Simulation summary

Hf4Ca4O11 [Pm, #6] by r²SCAN with spin–orbit coupling (remark: The undoped crystal's own electrons and holes change the coefficient by 10 μV/K or more up to 10¹⁸ per cm³ at 900 K, and the second set's often at heavier doping and lower temperature too. Those values hang on the gap, and on giving electrons and holes the same relaxation time. r2SCAN usually makes a gap too narrow. HSE06 gives these bands a gap of 1.52 eV) => thermoelectric power of the undoped crystal along its lowest-resistivity direction at 600 K -302 μV/K, thermoelectric power of the undoped crystal along its lowest-resistivity direction at 900 K -237 μV/K, S (undoped, second-best conducting axis, 600 K) 517 μV/K, S (undoped, second-best conducting axis, 900 K) 410 μV/K, Seebeck coefficient α without doping (third most conductive axis, T = 600 K) 304 μV/K, Seebeck coefficient α without doping (third most conductive axis, T = 900 K) 157 μV/K
ZnCd2Se3 [Imm2, #44] by HSE06 with spin–orbit coupling => intrinsic S at 900 K -647 μV/K
monoclinic BiBaO3 [C2/m, #12] by r²SCAN with spin–orbit coupling (remark: The undoped crystal's own electrons and holes change the coefficient by 10 μV/K or more up to 10¹⁸ per cm³ at 300 K, up to 10²⁰ at 600 K and up to 10²⁰ at 900 K, and the second set's often at heavier doping and lower temperature too. Those values, of which some even have their sign reversed, hang on the gap, and on giving electrons and holes the same relaxation time. r2SCAN usually makes a gap too narrow. HSE06 gives these bands a gap of 0.59 eV) => Seebeck coefficient α without doping (third most conductive axis, T = 300 K) -310 μV/K, Seebeck coefficient α without doping (third most conductive axis, T = 600 K) -154 μV/K, Seebeck coefficient α without doping (third most conductive axis, T = 900 K) -107 μV/K
ScAl2CON [R-3m] by HSE06 with spin–orbit coupling => Seebeck coefficient along a at zero doping and T = 600 K -54 μV/K, Seebeck coefficient along a at zero doping and T = 900 K -8 μV/K
AgPtF5 [C2/c] by r²SCAN with spin–orbit coupling (remark: The undoped crystal's own electrons and holes change the coefficient by 10 μV/K or more up to 10²⁰ per cm³ at 600 K and up to 10²¹ at 900 K, and the second set's often at heavier doping and lower temperature too. Those values, of which some even have their sign reversed, hang on the gap, and on giving electrons and holes the same relaxation time. r2SCAN usually makes a gap too narrow. HSE06 gives these bands a gap of 1.82 eV; The holes are so heavy that they may hop rather than move in bands, which the calculation assumes) => intrinsic S at 300 K -477 μV/K, intrinsic S at 600 K -397 μV/K, intrinsic S at 900 K -331 μV/K
In5Bi3S12 [C2/m, #12] by HSE06 with spin–orbit coupling => thermoelectric power of the undoped crystal along its lowest-resistivity direction at 900 K -810 μV/K, S (undoped, second-best conducting axis, 900 K) 21 μV/K, Seebeck coefficient α without doping (third most conductive axis, T = 900 K) -411 μV/K
famatinite (Cu3SbS4) by r²SCAN with spin–orbit coupling (remark: The undoped crystal's own electrons and holes change the coefficient by 10 μV/K or more up to 10²¹ per cm³ at 300 K, up to 10²¹ at 600 K and up to 10²¹ at 900 K, and the second set's often at heavier doping and lower temperature too. Those values hang on the overlap, and on giving electrons and holes the same relaxation time. r2SCAN can close a real gap. HSE06 gives these bands a gap of 0.43 eV) => intrinsic S at 300 K 32 μV/K, intrinsic S at 600 K 41 μV/K, intrinsic S at 900 K 48 μV/K
Cu3AsSeS3 [Cm] by HSE06 with spin–orbit coupling => intrinsic S at 300 K -18 μV/K, intrinsic S at 600 K 4 μV/K, intrinsic S at 900 K 33 μV/K
YPtSb [F-43m] by HSE06 with spin–orbit coupling => intrinsic S at 300 K 292 μV/K, intrinsic S at 600 K 207 μV/K, intrinsic S at 900 K 118 μV/K
CoP2 [P21/c] by r²SCAN with spin–orbit coupling (remark: The undoped crystal's own electrons and holes change the coefficient by 10 μV/K or more up to 10¹⁹ per cm³ at 600 K and up to 10²⁰ at 900 K, and the second set's often at heavier doping and lower temperature too. Those values hang on the gap, and on giving electrons and holes the same relaxation time. r2SCAN usually makes a gap too narrow. HSE06 gives these bands a gap of 0.77 eV) => intrinsic S at 300 K 242 μV/K, intrinsic S at 600 K 97 μV/K, intrinsic S at 900 K 46 μV/K
Zr3Pt4Sb4 [I-42m] by r²SCAN with spin–orbit coupling (remark: The undoped crystal's own electrons and holes change the coefficient by 10 μV/K or more up to 10¹⁸ per cm³ at 900 K, and the second set's often at heavier doping and lower temperature too. Those values hang on the gap, and on giving electrons and holes the same relaxation time. HSE06 gives these bands a gap of 1.31 eV) => intrinsic S at 600 K 87 μV/K, intrinsic S at 900 K 5 μV/K
Bi4Ni4ZrHf2 [I-42m, #121] by r²SCAN with spin–orbit coupling (remark: The undoped crystal's own electrons and holes change the coefficient by 10 μV/K or more up to 10¹⁸ per cm³ at 600 K and up to 10²⁰ at 900 K, and the second set's often at heavier doping and lower temperature too. Those values, of which some even have their sign reversed, hang on the gap, and on giving electrons and holes the same relaxation time. HSE06 gives these bands a gap of 0.63 eV) => Seebeck coefficient along a at zero doping and T = 300 K 489 μV/K, Seebeck coefficient along a at zero doping and T = 600 K 122 μV/K, Seebeck coefficient along a at zero doping and T = 900 K -28 μV/K, intrinsic Seebeck coefficient along the c axis at 300 K -986 μV/K, intrinsic Seebeck coefficient along the c axis at 600 K -459 μV/K, intrinsic Seebeck coefficient along the c axis at 900 K -308 μV/K